Simulation summary

formula, symmetry, case, measured, theory, remark, result
FeRuP4 (iron ruthenium phosphide), P2/m, for T = 600 K, -, r2SCAN, -, lattice heat conductivity 21 W/m·K; kL (no isotope scattering) 21 W/m·K; lattice thermal conductivity at a crystallite size of 100 nm 14 W/m·K; lattice contribution to the thermal diffusivity 7.2 mm²/s; isochoric heat capacity Cv 2.88 MJ/(m³ K); heat-capacity-weighted anharmonic phonon linewidth as a percentage of frequency 0.68
Sr3MgSb2O9, P-3m1, -, -, r2SCAN, -, elastic constant C11 275 GPa; elastic constant C12 79.8 GPa; elastic constant C13 77.7 GPa; elastic constant C33 284 GPa; elastic constant C44 91.5 GPa; elastic constant C14 4.6 GPa
MoFeNi2, I4/mmm, -, -, r2SCAN, -, E_form 0.06 eV per atom
KTlNiCl6 (potassium thallium nickel chloride), P-31c, -, -, HSE06, -, computed energy band gap 3.53 eV
GdPt2Si2 (gadolinium platinum silicide), P4/nmm, -, -, r2SCAN, -, elastic shear modulus 45.7 GPa; Young's modulus 126 GPa; Poisson's coefficient ν 0.37; ρ 11.6 g/cc; bulk modulus B 163 GPa; Ranganathan–Ostoja-Starzewski anisotropy index 2.5
AgAlGe2O6, C2/c, "interstitial Ge, in equilibrium with the phases into which the crystal would decompose", -, r²SCAN with HSE06 band edges, further charges may be stable, "formation energy (charge +1, Fermi level at VBM) 4.95 eV; formation energy (charge 0, Fermi level at VBM) 7.53 eV"
defect chalcopyrite zinc thiogallate, -, single point on the r2SCAN geometry, -, QSGW, -, computed energy band gap 4.51 eV
indium(III) phosphide(100) slab, -, "terminated by a half layer of In, with P beneath, from the bulk band edges", "surface electron affinity = 4.3 eV ((100) face, cleaned and annealed surface, UV photoemission)", r²SCAN+rVV10, -, surface electron affinity χ 3.88 eV
Sr-Zn-In-Ga compound SrZn2InGa, I4mm, -, -, r2SCAN, -, ρλ figure of merit for c-axis transport 13.13 10⁻¹⁶ Ω m²
La-Co-Cu compound La8CoCu2, C2/m, -, -, r2SCAN, -, net magnetization 0.10 μB per atom
Ac2CuPdO6, P21/c, -, -, r²SCAN+U, -, modulus of the Cu atomic spin moment with SO coupling 0.65 μ_B
Cmcm Sr2Ta2O7(010) deposited on R-3m CuAlO2(01-12), -, -, -, r²SCAN+rVV10 with HSE06 band edges, -, valence band offset (film relative to the substrate) -3.22 eV; conduction band offset (film relative to the substrate) -2.36 eV